Simulation summary

When Sn$_9$Si (R3m) is calculated with GGA-PBEsol, the unit cell volume (hexagonal axes) is 998.9 Å³, the number of formula units Z is 3 and the volume per atom is 33.30 Å³.
When Ga2ScAl3N4P2 (Cm) is calculated with HSE, the conventional cell volume is 343.9 Å³ and the number of formula units Z is 2.
When LaCuIn$_3$ (I4mm) is calculated with r²SCAN, the unit cell volume is 239.3 Å³, the number of atoms in the cell is 10 and the volume per atom is 23.93 Å³.
When VSiO$_2$ (R$\bar{3}$m) is calculated with r²SCAN, the conventional cell volume (hexagonal axes) is 115.8 Å³, the number of atoms in the cell is 12 and the volume per atom is 9.647 Å³.
When ordered Hg$_{0.25}$Zn$_{0.75}$Se (R3m) is calculated with GGA-PBEsol, the unit cell volume (hexagonal axes) is 572.8 Å³ and the number of atoms in the cell is 24.
We ran HSE on AcAlO$_3$ (Pm$\bar{3}$m) and found that its unit cell volume is 57.05 Å³ and its number of formula units Z is 1.
We ran PET-MAD-S 1.6 (machine-learned potential) on InAl$_2$BAs$_4$ (Amm2) and found that its volume of the conventional unit cell (Z = 2) is 348.4 Å³.
When Ga2AlB2N5 (Cm) is calculated with DFT-LDA, the volume of the unit cell (Z = 2) is 172.6 Å³.
We ran r²SCAN on LiSr$_2$PO (P4/mmm) and found that its unit cell volume is 102.4 Å³ and its number of formula units Z is 1.
We ran rev-vdW-DF2 on Sn2PbSi (R3m) and found that its cell volume V (hexagonal axes) is 399.7 Å³, its number of atoms in the cell is 12 and its volume per atom is 33.31 Å³.
We ran MACE-MPA-0+D3(BJ) (machine-learned potential) on NaOH (Pbcm) (remark: doubtful: it relaxed to a cell whose proportions differ from the given one's by over 8%) and found that its cell volume is 118.3 Å³, its number of formula units Z is 4 and its volume per atom is 9.861 Å³.
We ran GGA-PBEsol on rock-salt CaTe (Fm-3m) and found that its unit-cell volume is 250.0 Å³ and its number of atoms in the cell is 8.